Formula  Space group  Functional  Volume [Å³ per atom]
SnOHN  Cmc2$_1$, #36  HSE06+D3  11
Ni$_4$VNb  Pmmn, #59  DFT-PBEsol  12
Hf$_2$CrK$_2$Se$_6$  C2/m, #12  r2SCAN+rVV10  27
CdAgCaSi$_2$  I$\bar{4}$m2, #119  MACE-MPA-0 (machine-learned potential)  20